Computed values

Task: estimate the r2SCAN+U result for NiV$_{2}$O$_{6}$ in C2/m, monoclinic.
Answer: cell volume V (Z = 2) 198.7 Å³ and volume per atom 11.04 Å³

Q: What does BLYP give for Heusler LiAg$_{2}$Sn?
A: The volume of the unit cell is 325.0 Å³, the number of formula units Z is 4 and the volume per atom is 20.31 Å³.

Task: estimate the SevenNet-0 (machine-learned potential) result for Cu$_{2}$HgO$_{4}$ in I4$_{1}$/amd, tetragonal.
Answer: unit cell volume 354.9 Å³ and number of atoms in the cell 28

Task: estimate the DFT (r2SCAN) result for La$_{3}$Zn$_{3}$Si in Imm2, orthorhombic.
Answer: unit cell volume 359.9 Å³ and number of formula units Z 2

Q: What does DFT (r2SCAN) give for PaAs in Fm-3m?
A: The unit cell volume is 193.3 Å³ and the number of formula units Z is 4.

Q: What does SevenNet-0 (machine-learned potential) give for LaY$_{4}$P$_{5}$ in Immm, orthorhombic?
A: The volume of the conventional unit cell is 476.4 Å³ and the number of atoms in the cell is 20.

Q: What does AM05 give for GaBPSb in P3m1, trigonal?
A: The volume of the unit cell is 76.03 Å³, the number of atoms in the cell is 4 and the volume per atom is 19.01 Å³.

Task: estimate the DFT (r2SCAN) result for GaAlN2 in P3m1.
Answer: unit cell volume 43.66 Å³, number of formula units Z 1 and volume per atom 10.92 Å³

Task: estimate the r2SCAN+rVV10 result for AgCd$_{2}$GaTe$_{2}$S$_{2}$ in Cm, monoclinic.
Answer: cell volume 462.6 Å³, number of atoms in the cell 16 and volume per atom 28.91 Å³

Q: What does hybrid DFT (HSE06) give for PdFe8Pt3 in P2/m?
A: The cell volume V (12 atoms) is 167.1 Å³.

Task: estimate the DFT (r2SCAN) result for BeAlSiO3N in P63/m.
Answer: unit-cell volume 418.7 Å³, number of formula units Z 6 and volume per atom 9.970 Å³

Q: What does r2SCAN+U+rVV10 give for Cu4GeO6 in C2?
A: The unit cell volume (Z = 8) is 1090 Å³.

Q: What does PET-OMAD-S (machine-learned potential) give for Au$_{4}$PbSiP$_{4}$ in Amm2, orthorhombic?
A: The unit cell volume (20 atoms) is 395.9 Å³ and the volume per atom is 19.80 Å³.

Q: What does MS2 give for MoIr$_{3}$ in Pm$\bar{3}$m, cubic?
A: The volume of the conventional unit cell is 56.87 Å³ and the number of atoms in the cell is 4.

Task: estimate the r2SCAN+rVV10 result for CaCdSe$_{2}$ in R$\bar{3}$m, rhombohedral.
Answer: unit-cell volume (hexagonal axes, Z = 3) 290.5 Å³ and volume per atom 24.21 Å³

Task: estimate the DFT (PBEsol) result for hcp Ag in P63/mmc.
Answer: unit cell volume 33.33 Å³ and number of atoms in the cell 2